Simulation summary

Calculations on a cadmium vacancy in CdAlSbTe in R3m with r2SCAN+rVV10 with HSE06 band edges (remark: further charges may be stable) yield a photoluminescence linewidth at 300 K for recombination of a conduction-band electron with the defect in charge state -1 of 0.36 eV.
Calculations on a fluorine dopant on an oxygen site in Li2HfO3 in C2/c (8f site at (0.23, 0.42, 0.51)) with r2SCAN with HSE06 band edges (remark: further charges may be stable) yield an emission FWHM at 300 K for hole capture in charge state 0 of 0.76 eV.
Calculations on an iodine dopant on a selenium site in Ge4Se9 in Pca21 (site at 0.15 0.3 0.09, multiplicity 4, Wyckoff letter a) with r2SCAN+rVV10 with HSE06 band edges yield an emission FWHM at 300 K for hole capture in charge state 0 of 0.42 eV.
With r2SCAN with HSE06 band edges, we obtain for a chromium dopant on an aluminum site in α-Al2O3 in R-3c (remark: further charges may be stable) a photoluminescence linewidth at 300 K for recombination of a conduction-band electron with the defect in charge state +1 of 0.77 eV.
With hybrid DFT (HSE06), we obtain for a tantalum dopant on a zirconium site in ordered Hf0.5Zr0.5O2 in Cmmm an emission FWHM at 300 K for hole capture in charge state 0 of 0.76 eV.
With r2SCAN with HSE06 band edges, we obtain for a zirconium dopant on an yttrium site in La3YO6 in R-3 (site at 0 0 0, multiplicity 3, Wyckoff letter a) (remark: further charges may be stable) an emission FWHM at 300 K for hole capture in charge state 0 of 0.62 eV.
Calculations on O vacancy in akimotoite (MgSiO3) in R-3 with r2SCAN with HSE06 band edges yield an emission FWHM at 300 K for hole capture in charge state 0 of 0.92 eV.
Calculations on a calcium vacancy in Ca2SnO4 in Pbam with r2SCAN with HSE06 band edges (remark: further charges may be stable) yield a photoluminescence linewidth at 300 K for recombination of a conduction-band electron with the defect in charge state -1 of 0.66 eV.
With r2SCAN+rVV10 with HSE06 band edges, we obtain for a strontium vacancy in Ra2SrSe3 in P-3m1 a photoluminescence linewidth at 300 K for recombination of a conduction-band electron with the defect in charge state -1 of 0.37 eV.
With r2SCAN with HSE06 band edges, we obtain for a magnesium dopant on a scandium site in Ba3Sc4O9 in R-3m (Wyckoff 6c, x = 0, y = 0, z = 0.28) a photoluminescence linewidth at 300 K for recombination of a conduction-band electron with the defect in charge state 0 of 0.72 eV.
Calculations on an oxygen vacancy in o-HfO2 in Pca21 (site at 0.13 0.43 0.36, multiplicity 4, Wyckoff letter a) with DD-RSH-CAM yield an emission FWHM at 300 K for hole capture in charge state +1 of 0.65 eV.
Calculations on Pd on Cu's site in CuPdSbS3 in P212121 with r2SCAN with HSE06 band edges yield an emission FWHM at 300 K for hole capture in charge state -1 of 0.19 eV.
With r2SCAN+rVV10 with HSE06 band edges, we obtain for a fluorine dopant on a tellurium site in AgMg2InTe4 in I-42m an emission FWHM at 300 K for hole capture in charge state 0 of 0.43 eV.
With r2SCAN with HSE06 band edges, we obtain for an oxygen vacancy in BaZn3V2O8(OH)2 in R-3m (site multiplicity 18, Wyckoff letter h, frac. coords 0.16 0.84 0.56) (remark: further charges may be stable; By its imaginary polar vibration the perfect crystal would distort at 0 K, and these numbers are for the undistorted form) an emission FWHM at 300 K for hole capture in charge state +1 of 0.65 eV.
With r2SCAN with HSE06 band edges, we obtain for a palladium dopant on a lanthanum site in hexagonal La2O3 (remark: further charges may be stable) an emission FWHM at 300 K for hole capture in charge state -3 of 0.59 eV.
Calculations on a lithium dopant on a zinc site in Sr3ZnPdO6 in R-3c with r2SCAN with HSE06 band edges (remark: further charges may be stable) yield a photoluminescence linewidth at 300 K for recombination of a conduction-band electron with the defect in charge state 0 of 0.48 eV.
With r2SCAN with HSE06 band edges, we obtain for a zirconium dopant on a terbium site in TbHo3S6 in P21/m (remark: further charges may be stable) an emission FWHM at 300 K for hole capture in charge state 0 of 0.31 eV.
With r2SCAN with HSE06 band edges, we obtain for antisite selenium on the oxygen sublattice in YBO2Se in Cmc21 (site at 0 0.12 0.52, multiplicity 4, Wyckoff letter a) a photoluminescence linewidth at 300 K for recombination of a conduction-band electron with the defect in charge state +1 of 0.60 eV.
With r2SCAN with HSE06 band edges, we obtain for Al on Zn's site in La2ZnPtO6 in P21/c an emission FWHM at 300 K for hole capture in charge state 0 of 0.59 eV.
Calculations on a lanthanum dopant on a silicon site in 4H-SiC (site at 0 0 0, multiplicity 2, Wyckoff letter a) with r2SCAN with HSE06 band edges yield a photoluminescence linewidth at 300 K for recombination of a conduction-band electron with the defect in charge state 0 of 0.44 eV.
Calculations on a boron vacancy in Al3BC3 in P63cm (Wyckoff site 4b, x = 1/3, y = 2/3, z = 0.26) with r2SCAN with HSE06 band edges (remark: further charges may be stable) yield an emission FWHM at 300 K for hole capture in charge state -1 of 0.48 eV.
With r2SCAN with HSE06 band edges, we obtain for a beryllium interstitial in Na2BeB2O5 in C2/c an emission FWHM at 300 K for hole capture in charge state -1 of 0.93 eV.
Calculations on Sn on Dy's site in Dy2O3 in Ia-3 (site 8a at 0 0 0) with r2SCAN with HSE06 band edges yield an emission FWHM at 300 K for hole capture in charge state -1 of 0.67 eV.
Calculations on an oxygen vacancy in CaNb2O4 in Pbcm (crystallographic site 4d, (x, y, z) = (0.49, 0.64, 0.25)) with hybrid DFT (HSE06) yield an emission FWHM at 300 K for hole capture in charge state -1 of 0.33 eV.
With r2SCAN with HSE06 band edges, we obtain for a fluorine dopant on an oxygen site in beta-Al2TiO5 (8f site at (0, 0.04, 0.62)) an emission FWHM at 300 K for hole capture in charge state 0 of 0.62 eV.
Calculations on a tin dopant on a bismuth site in perovskite BiInO3 in Pna21 with r2SCAN with HSE06 band edges yield an emission FWHM at 300 K for hole capture in charge state -1 of 0.60 eV.
With r2SCAN with HSE06 band edges, we obtain for a nitrogen dopant on an arsenic site in FeAs4 in C2221 (Wyckoff 8c, x = 0.22, y = 0.48, z = 0.7) a photoluminescence linewidth at 300 K for recombination of a conduction-band electron with the defect in charge state +1 of 0.23 eV.
Calculations on a vanadium dopant on an indium site in Sr3In2P4 in Pnnm with r2SCAN+rVV10 with HSE06 band edges yield a photoluminescence linewidth at 300 K for recombination of a conduction-band electron with the defect in charge state +1 of 0.34 eV.
Calculations on a chlorine dopant on an oxygen site in Y2SiO5 in P21/c (4e (0.11, 0.12, 0.94)) with r2SCAN with HSE06 band edges (remark: further charges may be stable) yield an emission FWHM at 300 K for hole capture in charge state 0 of 0.66 eV.
Calculations on a silicon dopant on a gallium site in CuGaTeS in Cc with r2SCAN with HSE06 band edges yield an emission FWHM at 300 K for hole capture in charge state 0 of 0.39 eV.
Calculations on a sulfur dopant on a nitrogen site in Sr2CrN3 in P-1 (2i position, fractional coordinates 0.13, 0.35, 0.74) with r2SCAN with HSE06 band edges yield a photoluminescence linewidth at 300 K for recombination of a conduction-band electron with the defect in charge state +1 of 0.41 eV.
With r2SCAN with HSE06 band edges, we obtain for a nitrogen dopant on an oxygen site in ordered Ba0.5Ca0.5O in Pnma (Wyckoff 4c, x = 0.22, y = 0.25, z = 0.48) an emission FWHM at 300 K for hole capture in charge state -1 of 0.51 eV.